First-principles data

r2SCAN+rVV10 with HSE06 band edges gives As vacancy in ZnSnSbAs (space group Cc) (in the growth that favours it most) a midgap formation energy of 1.22 eV.

r2SCAN with HSE06 band edges gives F on O's site in Ca3Al2O6 (space group I4/mmm) (site 8g at 0 0.5 0.08, in the growth that favours it most) a midgap formation energy of -0.18 eV.

r2SCAN+rVV10 with HSE06 band edges gives a S-site vacancy in zinc phosphorus trisulfide (space group C2/m, No. 12) (Wyckoff site 8j, x = 0.25, y = 0.33, z = 0.25, optimal growth conditions for forming the defect) (remark: further charges may be stable) a midgap formation energy of 0.72 eV.

r2SCAN with HSE06 band edges predicts that a Ge substitutional on P in skutterudite cobalt triphosphide (under the most favorable growth conditions for the defect) has a midgap formation energy of -0.02 eV.

r2SCAN with HSE06 band edges predicts that an O-site vacancy in magnesium platinum oxide (MgPt₃O₆) (space group Cmmm, No. 65) (Wyckoff 8p, x = 0.21, y = 0.37, z = 0, μi fixed by the competing phases the host would decompose into) has a midgap formation energy of 1.18 eV.

r2SCAN with HSE06 band edges gives a Ga-site vacancy in orthorhombic Sr₂ScGaO₅ (under the most favorable growth conditions for the defect) (remark: further charges may be stable) a midgap formation energy of 1.70 eV.

r2SCAN with HSE06 band edges gives Ge on Cu's site in SrCu2GeSe4 (space group Ama2) (in the growth that favours it most) (remark: further charges may be stable) a midgap formation energy of 1.34 eV.

r2SCAN with HSE06 band edges predicts that interstitial H in LaHPo (space group P6̄m2, No. 187) (under the most favorable growth conditions for the defect) has a midgap formation energy of 1.19 eV.

r2SCAN with HSE06 band edges predicts that an In-on-Zn antisite defect in indium gallium zinc oxide (space group R3m, No. 160) (under the most favorable growth conditions for the defect) (remark: further charges may be stable) has a midgap formation energy of -1.17 eV.

r2SCAN+rVV10 with HSE06 band edges gives a Ga-site vacancy in AgGaP₂Se₆ (space group P3̄1c, No. 163) (under the most favorable growth conditions for the defect) (remark: further charges may be stable) a midgap formation energy of 0.85 eV.

r2SCAN with HSE06 band edges predicts that a Ge-site vacancy in wurtzite-stannite copper cadmium germanium selenide (under the most favorable growth conditions for the defect) (remark: further charges may be stable) has a midgap formation energy of 3.16 eV.

r2SCAN with HSE06 band edges predicts that the H interstitial in A-type dysprosium oxide (under the most favorable growth conditions for the defect) has a midgap formation energy of 1.57 eV.

r2SCAN+rVV10 with HSE06 band edges predicts that an Au-site vacancy in silver tetrachloroaurate (space group C2/c, No. 15) (chemical potentials set by the host's decomposition products) (remark: further charges may be stable) has a midgap formation energy of 2.50 eV.

r2SCAN with HSE06 band edges gives the H interstitial in Li₂Mg₂(SO₄)₃ (space group Pbcn, No. 60) (under the most favorable growth conditions for the defect) a midgap formation energy of 1.92 eV.

r2SCAN with HSE06 band edges predicts that a Li substitutional on Mg in magnesium zinc oxide (Mg₃ZnO₄) (space group Cm, No. 8) (2a site, fractional coordinates 0.25, 0, 0.92, growth limit where the defect forms most readily) (remark: further charges may be stable) has a midgap formation energy of 0.64 eV.

r2SCAN with HSE06 band edges gives the H interstitial in cadmium zinc sulfide (CdZn₄S₅) (space group P3m1, No. 156) (under the most favorable growth conditions for the defect) a midgap formation energy of 1.90 eV.